Rh3Ir7 (C2/m) by r2SCAN meta-GGA (remark: metallic, and in good metals electrons carry most of the heat) → bulk/shear modulus ratio 1.62, longitudinal acoustic velocity 5.72 km/s, S-wave velocity VS 3.32 km/s, average sound velocity 3.69 km/s, ΘD 455 K, amorphous limit of the lattice thermal conductivity 1.2 W/m-K
CrGe2F6 (P-1) by HSE06 hybrid DFT → net spin moment 0.4 μ_B/atom
InAl3N2P2 (P3m1) by DFT-LDA → lowest zone-center optical phonon frequency (negative if imaginary) 51.24 cm⁻¹
ScPt6Al (P4/mmm) by r2SCAN meta-GGA → Al NQCC (absolute value) 0.583 MHz, highest ν_NQR(Al) 0.175 MHz
CaZnGe (P6_3/mmc) by DFT-LDA → mean atomic volume 20 A^3/atom
TaAu3 (P4/mmm) by r2SCAN meta-GGA → principal component of the electric field gradient at the tantalum site 11.3 ×10²¹ V/m², quadrupole asymmetry parameter for tantalum 0.00, Ta NQCC (absolute value) 868 MHz, highest ν_NQR(Ta) 186 MHz
IrIn2Sn (Cmcm) by r2SCAN meta-GGA → elastic constant C44 41.4 GPa, elastic constant C55 56.3 GPa, elastic constant C66 31.2 GPa
BeHg3S2Se2 (Fmm2), +2% (001) biaxial strain by HSE06 hybrid DFT → lowest zone-center optical phonon frequency (negative if imaginary) 27.39 cm⁻¹
AuGeTeO6 (C2/c) by r2SCAN meta-GGA → mean local plus induced spin moment per Au atom 0.86 Bohr magnetons
EuPtH6 (R-3m) by r2SCAN meta-GGA → average Bader volume per Eu atom 19.6 Å³, average Bader volume per Pt atom 20.0 Å³, average Bader volume per H atom 6.7 Å³
RbGa3 (I-4m2) by HSE06 hybrid DFT → computed lowest direct bandgap 0.78 eV
tetragonal Sr2ZnMoO6, electrons as charge carriers by r2SCAN+SOC → absolute Seebeck coefficient S(T = 300 K) at doping level N = 1e+18 cm⁻³ -660 uV/K, absolute Seebeck coefficient S(T = 300 K) at doping level N = 1e+19 cm⁻³ -463 uV/K, absolute Seebeck coefficient S(T = 300 K) at doping level N = 1e+20 cm⁻³ -270 uV/K, absolute Seebeck coefficient S(T = 300 K) at doping level N = 1e+21 cm⁻³ -112 uV/K